Ga1 Pt1 Sr2 [Amm2] was studied in vdW-DF-cx, where its volume of the unit cell (Z = 2) equals 223.9 Å³.
Within HSEsol, ordered Mg0.5Cd0.5O [Pna21] is found to have a volume of the unit cell of 216.2 Å³, a number of atoms in the cell of 16 and a volume per atom of 13.51 Å³.
Within vdW-DF-C09, ZrGeO4 (zirconium orthogermanate) [F222] is found to have a volume of the unit cell (Z = 4) of 306.2 Å³.
Cu1 Pd1 Ti4 [P4/mmm] was studied in vdW-DF2, where its volume of the unit cell equals 100.4 Å³ and its number of formula units Z equals 1.
YGa2 [Imma] was studied in r2SCAN, where its volume of the unit cell (Z = 4) equals 241.2 Å³.
Within r2SCAN+rVV10, FeTaO4 (iron orthotantalate) [P2/c] is found to have a volume of the unit cell of 129.8 Å³, a number of atoms in the cell of 12 and a volume per atom of 10.82 Å³.
Within r2SCAN, C1 Ga1 Hf1 Ta1 [P-3m1] is found to have a volume of the unit cell of 121.1 Å³ and a number of atoms in the cell of 8.
Cr1 H1 O2 [Cmcm] was studied in PET-OMat-S (machine-learned potential), where its volume of the unit cell equals 141.3 Å³ and its number of atoms in the cell equals 16.
Within LDA, TaS [P63/mmc] is found to have a volume of the unit cell (4 atoms) of 58.70 Å³ and a volume per atom of 14.68 Å³.
Within r2SCAN+U, Fe5 O15 Sr6 [P1] is found to have a volume of the unit cell (26 atoms) of 346.1 Å³.
ordered Hg0.25Zn0.75Te [Cm] was studied in Stillinger-Weber (force field), where its volume of the unit cell equals 473.9 Å³, its number of atoms in the cell equals 16 and its volume per atom equals 29.62 Å³.
Within GFN1-xTB (tight binding), Ge9Si7 [P3m1] is found to have a volume of the unit cell (16 atoms) of 371.3 Å³.
Within r2SCAN, monoclinic scandium oxide fluoride [P21/c] is found to have a volume of the unit cell of 137.2 Å³, a number of atoms in the cell of 12 and a volume per atom of 11.43 Å³.
Within r2SCAN, scheelite-type sodium technetate(VII) is found to have a volume of the unit cell (24 atoms) of 328.1 Å³ and a volume per atom of 13.67 Å³.
Al4 Cu2 Fe1 [R-3m] was studied in PBEsol, where its volume of the unit cell (hexagonal axes) equals 284.4 Å³, its number of formula units Z equals 3 and its volume per atom equals 13.54 Å³.
Within r2SCAN, Cu1 In1 S4 Si1 [I-4] is found to have a volume of the unit cell of 305.2 Å³ and a number of atoms in the cell of 14.
Within MEAM (force field), fcc cobalt metal is found to have a volume of the unit cell of 44.23 Å³ and a number of atoms in the cell of 4.
Within r2SCAN+SOC, V2GaSi [P63/mmc] is found to have a volume of the unit cell (8 atoms) of 119.8 Å³.
Cu1 Ga1 S1 Te1 [I212121] was studied in r2SCAN, where its volume of the unit cell (16 atoms) equals 363.7 Å³.
TiTa2Nb3Ge3 [R3] was studied in PBEsol, where its volume of the unit cell (hexagonal axes, 27 atoms) equals 474.7 Å³.
Ba2ZrO4 [I4/mmm] was studied in r2SCAN+rVV10, where its volume of the unit cell (42 atoms) equals 708.5 Å³ and its volume per atom equals 16.87 Å³.
Within r2SCAN+U, Cu1 O8 P2 V1 [P21/m] is found to have a volume of the unit cell (24 atoms) of 269.3 Å³.
A15 W3Si was studied in r2SCAN, where its volume of the unit cell equals 118.6 Å³ and its number of formula units Z equals 2.
Pb1 Te2 Zn1 [R-3m] was studied in PET-OMAD-S (machine-learned potential), where its volume of the unit cell (hexagonal axes) equals 330.3 Å³, its number of atoms in the cell equals 12 and its volume per atom equals 27.52 Å³.
Within r2SCAN+rVV10, Bi1 Cl6 Lu1 [R-3] is found to have a volume of the unit cell (hexagonal axes, 24 atoms) of 651.4 Å³ and a volume per atom of 27.14 Å³.
Within PBE, Au8 Ca1 Hf1 Sb4 [C2/m] is found to have a volume of the unit cell (Z = 2) of 616.7 Å³.
Within LDA, ZnSnO3 (zinc tin trioxide) [C2/m] is found to have a volume of the unit cell (20 atoms) of 237.7 Å³ and a volume per atom of 11.89 Å³.
Within MACE-MPA-0 (machine-learned potential), LiCa2Ga [Fm-3m] is found to have a volume of the unit cell of 418.5 Å³, a number of formula units Z of 4 and a volume per atom of 26.16 Å³.
MnAl2 [P4/mmm] was studied in MACE-MPA-0 (machine-learned potential), where its volume of the unit cell (3 atoms) equals 48.89 Å³.
Mn2 Ni1 Pt6 [Fmmm] was studied in MACE-MPA-0 (machine-learned potential) (remark: not the ground state), where its volume of the unit cell equals 533.7 Å³ and its number of atoms in the cell equals 36.
Au1 Bi2 Ga1 [P4/mmm] was studied in PBEsol, where its volume of the unit cell equals 94.78 Å³, its number of formula units Z equals 1 and its volume per atom equals 23.69 Å³.
Within PET-MAD-S 1.6 (machine-learned potential), ordered Cd0.8Hg0.2Se0.2Te0.8 [I-4] is found to have a volume of the unit cell of 678.8 Å³, a number of atoms in the cell of 20 and a volume per atom of 33.94 Å³.